Simulation summary

HSE06 hybrid DFT predicts that the (001) surface of La4N2Se2S [C2/m] (ending in Se over La, from the bulk band edges) has a surface electron affinity χ of 3.98 eV.

r²SCAN+rVV10 gives lanthanum yttrium sulfide (LaYS3) [Pnma, #62] (at a temperature of 300 K) a frequency at 50% cumulative lattice thermal conductivity of 45 cm⁻¹ and a frequency at 90% cumulative lattice thermal conductivity of 167 cm⁻¹.

r2SCAN meta-GGA gives barium zirconium tin oxide (Ba2ZrSnO6) [Fm-3m, #225] a 5p orbital population per Sn atom (occupied states) of 0.9, a VBM-referenced center of mass of the occupied Sn 5p partial DOS of -3.62 eV, a 2p orbital population per O atom (occupied states) of 5.1 and a VBM-referenced center of mass of the occupied O 2p partial DOS of -1.67 eV.

r2SCAN meta-GGA predicts that barium palladium platinum antimonide (Ba2PdPt3Sb4) [P-4m2, #115] has a plasma frequency ωp of 4.00 eV, a root mean square (RMS) electron velocity on the Fermi surface of 5.30 ×10⁵ m/s, a product of electrical resistivity ρ and carrier mean free path λ of 18.0 ×10⁻¹⁶ Ω m², a minimum plasma frequency of 2.39 eV, a max. plasma freq. of 4.60 eV and a resistivity scaling figure of merit ρλ for the best axis of 13.6 ×10⁻¹⁶ Ω m².

r²SCAN+rVV10 shifted to the HSE06 gap gives thulium indium tin bromide (TmInSnBr6) [P312, #149] a long-wavelength refractive index of 2.09, an electronic dielectric constant of 4.38, a RI at 589 nm of 2.21, a birefringence Δn at long wavelengths of 0.051, a refractive-index anisotropy at 589 nm of 0.058 and a reciprocal dispersive power of 13.

r2SCAN meta-GGA gives the Mg-Mn-Au compound MgMnAu2 [P4/mmm, #123] a DOS at the Fermi level of 0.35 per eV per atom.

r²SCAN+rVV10 gives the AsTeSe4(201) surface [C2/m, #12] (terminated by half a layer of Se over Te and, on the other side, terminated by half a layer of Se over Se and As) a mean surface energy γ of 0.30 J/m^2 and a directionally averaged mean tensile surface stress f of -1.3 N/m.

r²SCAN with HSE06 band edges predicts that the point defect Mg_i in HT-clinoenstatite magnesium metasilicate (growth conditions giving the lowest defect formation energy) (remark: further charges may be stable) has a formation energy (EF = Eg/2) of 1.57 eV.

r²SCAN+SOC predicts that copper cobalt manganese selenide (CuCoMnSe3) [P21/m, #11] has a m_orb(Cu) for M ∥ b of 0.003 Bohr magnetons and a m_orb(Co) for M ∥ b of 0.100 Bohr magnetons.

r2SCAN meta-GGA gives the La-Al compound La7Al [Fm-3m, #225] a dNN(La–Al) of 3.61 Å and a distance between nearest lanthanum atoms of 3.61 Å.

r²SCAN shifted to the HSE06 gap predicts that actinium cadmium technetium oxide (Ac2CdTcO6) [C2/m, #12] has a principal refractive index at 589 nm (39° from b) of 2.20, a refractive index at 589 nm for light polarized at 41° to a of 2.20 and a RI at 589 nm (17° from the c axis) of 2.23.

r2SCAN meta-GGA predicts that the La-Co-Ni compound La2Co3Ni [R-3m, #166] has a mean atomic volume of 16.8 Å^3/atom.

r²SCAN+SOC gives C9H12N2O4 [Cc, #9] a SOC-induced valence-band spin splitting of 0.00 meV and a conduction-electron spin splitting of 0.00 meV.

r²SCAN+rVV10 predicts that tin sesquiselenide (Sn2Se3) [R-3c, #167] has a dNN(Sn–Se) of 2.77 Å.

r2SCAN meta-GGA gives C49-TiSi2(010)/Si(001) interface with P substituted for Si (0.84×10¹⁴ atoms/cm²) (remark: an idealized interface; this method failed its lab check) an electron barrier change due to interface doping, ΦBn(doped) − ΦBn(clean) of 0.05 eV.

r2SCAN meta-GGA gives gallium tin oxide (Ga4SnO8) [C2/m, #12] (at a temperature of 600 K) a κph of 6.4 W/m-K, an isotopically pure lattice thermal conductivity of 6.5 W/m-K, a κL at 100 nm grain size of 4.7 W/m-K, a lattice heat diffusivity of 2.0 mm²/s, an isochoric heat capacity per unit volume of 3.28 MJ/(m³ K) and a heat-capacity-weighted anharmonic linewidth (% of frequency) of 3.0.